First-principles data

Formula, Symmetry, Theory, Remark, Result
monoclinic silicon(IV) oxide (SiO2), P2_1/c, PET-OMAD-S (machine-learned potential), -, unit cell volume (24 atoms) 361.2 Å³; volume per atom 15.05 Å³
cubic lanthanum iron oxide, -, revTPSS, doubtful, unit cell volume (5 atoms) 56.64 Å³; volume per atom 11.33 Å³
tetragonal ScGaAlN3, I4mm, MS2, -, unit cell volume 118.2 Å³; number of atoms in the cell 12
tetragonal KNi2Ge2, I4/mmm, r2SCAN, -, unit cell volume 202.5 Å³; number of formula units Z 2
orthorhombic RbBaI3, Cmcm, r2SCAN, -, unit cell volume (20 atoms) 1008 Å³; volume per atom 50.39 Å³
cubic double perovskite barium yttrium niobate, -, MACE-MPA-0 (machine-learned potential), -, unit cell volume (40 atoms) 626.9 Å³
TaInS2, P-6m2, HSE06, -, unit cell volume 83.22 Å³; number of formula units Z 1
HgIBr, Cmc21, r2SCAN+rVV10, -, unit cell volume (Z = 4) 426.0 Å³
trigonal HfVSn2S8, P3m1, r2SCAN+D3(BJ), -, unit cell volume 257.4 Å³; number of formula units Z 1; volume per atom 21.45 Å³
orthorhombic CaLuVO4, Aem2, PBE+U, -, unit cell volume (Z = 4) 348.3 Å³
trigonal KThPt2Sb2, P-3m1, r2SCAN+rVV10, -, unit cell volume 164.3 Å³; number of atoms in the cell 6; volume per atom 27.39 Å³
hexagonal niobium monoarsenide (NbAs), P-6m2, PBEsol, -, unit cell volume (Z = 1) 34.36 Å³
Ru3Ir2NiAl2, P4/mmm, r2SCAN+rVV10, -, unit cell volume 104.9 Å³; number of formula units Z 1
trigonal Mg4TiSiO8, P3m1, PBEsol, -, unit cell volume 152.4 Å³; number of formula units Z 1
monoclinic Na2YBiSe4, P2/m, LDA, -, unit cell volume (8 atoms) 198.7 Å³; volume per atom 24.84 Å³
orthorhombic Ti2Cr3Pt3, Pmmm, r2SCAN, -, unit cell volume (Z = 1) 118.6 Å³; volume per atom 14.82 Å³